First-principles data

We ran HSE06 on monoclinic tin selenide [P2$_1$/m, No. 11] and found that its calculated minimum direct band gap is 1.037 eV and its harmonic average of the effective mass of holes over crystal directions is 0.146 m0. In experiments on SnSe (orthorhombic, Pnma), the smallest direct gap is 1.2 eV (300 K). In experiments on SnSe (orthorhombic, distorted NaCl, Pnma), the hole mass is 0.15 m_e.
When orthorhombic Ba$_2$CaGa$_2$N$_4$ [Pnna, No. 52] is calculated with an estimate of Ce³⁺'s light (r2SCAN+U ΔSCF and a learned potential's force constants), the estimated ΔE$_{Stokes}$(Ce³⁺) is 0.27 eV and the est. emission FWHM per band (Ce³⁺ doublet, 300 K) is 210 meV.
We ran PET-OMat-S (machine-learned potential) on rhombohedral NaPSe$_2$ [R$\bar{3}$m, No. 166] (remark: without LO-TO splitting) and found that its highest Γ-point phonon frequency is 302 cm⁻¹.
When monoclinic GaVO$_2$(OH)$_2$ [C2/m, No. 12] (temperature: 300) is calculated with r2SCAN+rVV10 (remark: without scattering by spins), the LTC in the direction of easiest heat flow at 300 K from the phonon Boltzmann equation at the r2SCAN level is 39.05 W/mK, the isotropic average of the lattice thermal conductivity tensor at 300 K without isotopic disorder (phonon Boltzmann equation, r2SCAN meta-GGA) is 30.43 W/mK, the phononic thermal conductivity κ$_{ph}$ parallel to the crystallographic a axis at 300 K from the BTE at the r2SCAN level is 16.30 W/mK, the κ$_{ph}$(300 K) parallel to b from the Peierls–Boltzmann equation at the r²SCAN level is 39.05 W/mK and the lattice thermal conductivity along the c axis at 300 K (BTE, r2SCAN) is 36.58 W/mK.
We ran r2SCAN on Ti10NiSnSb4 [I422] and found that its calculated electronic band gap E$_g$ with SOC included is 0.00 eV.
We ran r2SCAN+rVV10 on tetragonal Pb(AsF$_6$)$_2$ [P$\bar{4}$m2, No. 115] and found that its CBM effective mass is 1.50 m0.
We ran r2SCAN on tetragonal zirconium diarsenide [P4/nmm, No. 129] and found that its 400–700 nm absorption cross section per volume of a sphere in water in the small-particle limit is 11 μm²/μm³ and its 700–1350 nm absorption cross section per volume of a sphere in water in the small-particle limit is 5.0 μm²/μm³.
When monoclinic Mg$_2$Ag$_5$ [C2/c, No. 15] is calculated with r2SCAN, the second-order elastic constant C$_{46}$ is -8.2 GPa.